## Cu₃Pd₁₃S₇ in #160
r²SCAN results
plasma frequency: 2.15 eV
root mean square (RMS) electron velocity on the Fermi surface: 3.61 ×10⁵ m/s
bulk resistivity × electron mean free path: 38.9 ×10⁻¹⁶ Ω m²
minimum plasma energy ħω_p: 2.11 eV
max. plasma freq.: 2.23 eV
resistivity scaling figure of merit ρλ for the best axis: 36.0 ×10⁻¹⁶ Ω m²

## MoRe₂B₄ in #71
r²SCAN results
density: 12.74 g/cm3
average nearest-neighbor distance: 2.018 angstrom
cell parameter a: 2.953 angstrom
b-axis lattice constant: 3.431 angstrom
c-axis length: 13.16 angstrom
average nearest-neighbor distance at the 7-coordinate Re site: 2.294 angstrom

## Ag₂CuAl₆ in #164
PET-OMAD-S (machine-learned potential) results
lowest q = 0 optical phonon frequency ν_opt (minus sign if imaginary): 64.02 1/cm

## MnRh₃Ga₄ in #123
r2SCAN+SOC results
magneto-crystalline anisotropy energy density K_MCA: 0.91 MJ/m³
magnetocrystalline anisotropy (MCA): 0.62 meV per magnetic atom
μ₀H_a: 7.8 T
κ (magnetic hardness): 3.64
upper bound on (BH)_max: 17 kJ/m³
spin-only saturation magnetization μ₀M_s: 0.29 T

## C₁₂H₁₁N₅O₂S in #7
r2SCAN+rVV10 results
distance to the convex hull: 323 meV atom⁻¹
atomization energy per atom: 4.90 eV atom⁻¹
density: 1.57 g/cm3

## CrWN₂ in #38
r²SCAN results
G: 126 GPa
Young's modulus: 327 GPa
transverse contraction ratio: 0.30
density: 10.8 g/cm3
bulk modulus B: 269 GPa
universal anisotropy index A^U: 5.6

## rock-salt SrO in #225
MS2 results
ΔE_f: -2.77 eV atom⁻¹
measured: formation enthalpy = -590.4 kJ/mol, or -3.06 eV/atom (298 K)

## CuNiCr4Se8 in F-43m
r²SCAN results
volume scaling exponent of the magnetic moment: 0.66
bulk modulus B: 78.9 GPa

## Cu₂Ge₃As₂Te₂ in #7
r2SCAN+rVV10 results
cell volume per atom: 23.7 Å3/atom

## Rb₃Ba₂RuO₆ in #12
r²SCAN results
effective electron mass in the a direction: 2.8 m_0

## Al₂At₃ in #141
LDA results
cell volume per atom: 35.1 Å3/atom

## monolayer PtSe₂ stacked on monolayer SnSe₂
r2SCAN+rVV10 results
binding energy E_b: 13.8 meV/Å²
vdW gap width: 3.44 angstrom
interface dipole energy: 0.0537 eV

## Sc₄MgZnGa₂ in #166
r²SCAN results
plasma frequency: 2.65 eV
root mean square (RMS) electron velocity on the Fermi surface: 2.84 ×10⁵ m/s
bulk resistivity × electron mean free path: 22.5 ×10⁻¹⁶ Ω m²
minimum plasma energy ħω_p: 2.55 eV
max. plasma freq.: 2.83 eV
resistivity scaling figure of merit ρλ for the best axis: 20.9 ×10⁻¹⁶ Ω m²

## AgAuSe in Cmcm
r²SCAN results
ratio of bulk modulus to shear modulus: 3.26
longitudinal speed of sound: 2.35 km/s
transverse speed of sound: 1.09 km/s
average acoustic velocity: 1.23 km/s
Θ_D: 128 K
minimum lattice thermal conductivity: 0.30 W/m-K

## K₂TeS₂ in #36
r2SCAN+rVV10, for one domain at 0 K results
magnitude of the longitudinal piezoelectric coefficient d_33 along c: 14.8 pC/N

## amorphous Ge84Pb16 oxide
r²SCAN results
remark: a learned potential made the glass
static relative permittivity: 8.62